With DFT (r2SCAN), we obtain for BaCuIn2Sn (space group I4mm) an electric field gradient V_zz at Sn of -3.23 ×10²¹ V/m² and a (V_xx − V_yy)/V_zz at the Sn site of 0.00.

Calculations on Eu3GdV4O16 (space group C222) with DFT (r2SCAN) yield an electric field gradient V_zz at Gd of 5.38 ×10²¹ V/m², a (V_xx − V_yy)/V_zz at the Gd site of 0.29, a magnitude of e²qQ/h at the Gd site of 165 MHz and a highest-frequency Gd NQR line of 83.7 MHz.

With r2SCAN+rVV10, we obtain for Li2ThI6 (space group P-31c) an electric field gradient V_zz at Th of 2.24 ×10²¹ V/m², a (V_xx − V_yy)/V_zz at the Th site of 0.00, a magnitude of e²qQ/h at the Th site of 168 MHz, a highest-frequency Th NQR line of 50.5 MHz, an electric field gradient V_zz at I of 5.79 ×10²¹ V/m² and a (V_xx − V_yy)/V_zz at the I site of 0.22.

With DFT (r2SCAN), we obtain for Pd6PtIn2 (space group Fmmm) an electric field gradient V_zz at In of -3.62 ×10²¹ V/m², a (V_xx − V_yy)/V_zz at the In site of 0.95, a magnitude of e²qQ/h at the In site of 67.6 MHz and a highest-frequency In NQR line of 10.4 MHz.

Calculations on Rh2InSi2 (space group I4/mmm) with DFT (r2SCAN) yield an electric field gradient V_zz at Si of -2.64 ×10²¹ V/m² and a (V_xx − V_yy)/V_zz at the Si site of 0.00.

Calculations on Pb2HgO2Cl2 (space group C2/m) with r2SCAN+rVV10 yield an electric field gradient V_zz at Cl of 1.53 ×10²¹ V/m², a (V_xx − V_yy)/V_zz at the Cl site of 0.27, a magnitude of e²qQ/h at the Cl site of 3.02 MHz and a highest-frequency Cl NQR line of 1.53 MHz.

With DFT (r2SCAN), we obtain for YPd6Cu5 (space group Cmmm) an electric field gradient V_zz at Y of 0.66 ×10²¹ V/m² and a (V_xx − V_yy)/V_zz at the Y site of 0.31.

With r2SCAN+U, we obtain for BiNiNbO5 (space group P-1) an electric field gradient V_zz at Bi of -72.0 ×10²¹ V/m², a (V_xx − V_yy)/V_zz at the Bi site of 0.24, a magnitude of e²qQ/h at the Bi site of 735 MHz, a highest-frequency Bi NQR line of 122 MHz, an electric field gradient V_zz at Ni of 1.45 ×10²¹ V/m² and a (V_xx − V_yy)/V_zz at the Ni site of 0.40.

Calculations on Cs3TlNp3Se8 (space group R-3m) with r2SCAN+rVV10 yield an electric field gradient V_zz at Cs of -11.5 ×10²¹ V/m², a (V_xx − V_yy)/V_zz at the Cs site of 0.72, a magnitude of e²qQ/h at the Cs site of 0.952 MHz, a highest-frequency Cs NQR line of 0.193 MHz, an electric field gradient V_zz at Tl of 2.61 ×10²¹ V/m² and a (V_xx − V_yy)/V_zz at the Tl site of 0.85.

With DFT (r2SCAN), we obtain for SrNiRuGa2 (space group I-4m2) an electric field gradient V_zz at Ga of -6.57 ×10²¹ V/m², a (V_xx − V_yy)/V_zz at the Ga site of 0.61, a magnitude of e²qQ/h at the Ga site of 27.2 MHz and a highest-frequency Ga NQR line of 14.4 MHz.

Calculations on AgC5O3NH4S (space group C2) with r2SCAN+rVV10 yield an electric field gradient V_zz at N of -6.76 ×10²¹ V/m², a (V_xx − V_yy)/V_zz at the N site of 0.26, a magnitude of e²qQ/h at the N site of 3.34 MHz, a highest-frequency N NQR line of 2.72 MHz, an electric field gradient V_zz at S of -0.81 ×10²¹ V/m² and a (V_xx − V_yy)/V_zz at the S site of 0.45.

Calculations on ZrTa4Mn5 (space group P4/mmm) with DFT (r2SCAN) yield an electric field gradient V_zz at Zr of -3.78 ×10²¹ V/m², a (V_xx − V_yy)/V_zz at the Zr site of 0.00, a magnitude of e²qQ/h at the Zr site of 16.1 MHz and a highest-frequency Zr NQR line of 4.83 MHz.